DFT results

Compound; Space group; Case; Functional; Adsorption energy of F by r2SCAN [eV]
Ti3Au4C2(11-20) surface; P-3m1; slab: large; r2SCAN; -3.03